First-principles data

RaCuSi2O6 (I4/mmm) by r2SCAN+U -> total magnetic moment 0.00 μB per formula unit
ZnMnCrO4 (zinc manganese chromium oxide) (C2/c) by r2SCAN meta-GGA -> magnetic moment 0.00 μB per formula unit
CaCuF4 (calcium copper fluoride) (I4/mcm) by r2SCAN+rVV10 -> magnetic moment per formula unit 0.00 μB
Co4Nb2O9 (cobalt niobium oxide) (P-3c1) by r2SCAN meta-GGA -> total spin moment 0.00 μB per formula unit
NaCl-type cadmium telluride by r2SCAN+rVV10 -> total magnetic moment 0.00 μB/formula unit
V4Si (vanadium silicide) (Cmmm) by r2SCAN meta-GGA -> net magnetic moment per f.u. 0.00 Bohr magnetons
La3Al2O7 (lanthanum aluminum oxide) (I4/mmm) by r2SCAN meta-GGA -> net magnetic moment per f.u. 0.00 Bohr magnetons
Sc4TaV3Ir8Sb8 (P-4) by r2SCAN meta-GGA -> total magnetic moment 0.00 μB/formula unit